* La$_{4}$Co$_{3}$RuSi$_{4}$ [P-4m2]: r2SCAN ρλ product along the least favorable axis 67.6 ×10⁻¹⁶ Ω m²